{"compound": "Eu2CuO4", "space_group": "I4/mmm", "method": "r²SCAN+U", "volume [Å³ per atom]": 13}
{"compound": "K2Cd(SeCN)4·2H2O", "space_group": "C2/c", "method": "r²SCAN+rVV10", "bulk modulus [GPa]": 14}
{"compound": "PbClF (001) [P4/nmm] on top of ZnF2 (110) [P42/mnm]", "method": "r²SCAN+rVV10 with HSE06 band edges", "valence offset (film less substrate) [eV]": 1.59, "conduction offset (film less substrate) [eV]": -0.281}
{"compound": "RbAg2Br6", "space_group": "C2/m", "method": "r²SCAN+rVV10", "energy of formation [eV per atom]": -0.6}
{"compound": "Nb2O2IBr3", "space_group": "P1", "method": "CHGNet 0.3.0+D3(BJ) (machine-learned potential)", "lowest optical phonon at the zone centre (negative if imaginary) [cm⁻¹]": 24.11}
{"compound": "Cu2F3", "space_group": "Imm2", "method": "r²SCAN+U", "absorption of a small sphere in water (400 to 700 nm) [μm²/μm³]": 6.7, "absorption of a small sphere in water (700 to 1350 nm) [μm²/μm³]": 14}
{"compound": "MnPt12In3", "space_group": "P4/mmm", "method": "DFT (r2SCAN)", "elastic constant (C11) [GPa]": 285, "elastic constant (C12) [GPa]": 192, "elastic constant (C13) [GPa]": 187, "elastic constant (C33) [GPa]": 282, "elastic constant (C44) [GPa]": 81.8, "elastic constant (C66) [GPa]": 86.7}
{"compound": "Ta2MoO7", "space_group": "P21/c", "method": "DFT (r2SCAN)", "energy of formation [eV per atom]": -2.8}
{"compound": "HoRh", "space_group": "Pm-3m", "system": "(111) surface, ending in half a plane of Rh over Ho", "method": "DFT (r2SCAN)", "outer atoms move out from slab middle (Rh) [Å]": -0.52}
{"compound": "TiMoCo", "space_group": "P3m1", "method": "DFT (LDA)", "density of states within about 0.2 eV of the Fermi level [states/eV per atom]": 1.365, "mean Fermi velocity [10⁵ m/s]": 2.188, "spin polarisation near the Fermi level [%]": -6.73, "largest spin moment on one atom [μB]": 0.456}
{"compound": "Tl3Zn2CrF9", "space_group": "C2/m", "method": "r²SCAN+U", "site moments (Cr) [μB]": 3.14}
{"compound": "calcite-type InBO3 (01-12)", "system": "terminated by half a plane of BO, with O beneath, from the bulk band edges", "method": "DFT (r2SCAN)", "surface ionization energy [eV]": 8.4}